We ran r2SCAN+D4 on ZnSb2O4 (P42/mbc) and found that its magnetic moment is 0.00 μB per formula unit.
We ran r²SCAN on Mg₄ZrTiFe₂Rh₈ (I4/mmm) (remark: another spin order may be lower) and found that its magnetic moment is 8.58 μB/formula unit.
We ran r²SCAN on Dy4Rh5Bi4 (P-43m) (remark: 4f moments left out) and found that its magnetic moment is 1.59 μB per formula unit.
We ran r²SCAN on TiP2 (Pnma) and found that its magnetic moment per formula unit is 0.00 μB.
When CaO₂ (I4/mcm) is calculated with r²SCAN, the total magnetic moment is 0.00 μB/formula unit.
When KZnHTe (P6₃mc) is calculated with r2SCAN+rVV10, the net magnetic moment is 0.00 μB/formula unit.
When CrSi (Pm-3m) is calculated with PBE (remark: another spin order may be lower), the magnetic moment per formula unit is 1.31 μB.
When InGa2O3N (C2/m) is calculated with HSE06, the total magnetic moment per formula unit is 0.00 μB.
We ran PBEsol on CoRh₂Se₄ (C2/m) (remark: other calculations of this phase find no net moment) and found that its magnetic moment per formula unit is 0.72 μB.
When hexagonal MnCoGe is calculated with PBE, the magnetic moment is 0.00 μB/formula unit.
We ran r²SCAN on Ca₃Ru₆B₅ (P-6m2) and found that its magnetic moment is 0.00 μB/formula unit.
When NiO(OH) (C2/c) is calculated with r²SCAN, the net moment per formula unit is 0.00 μB.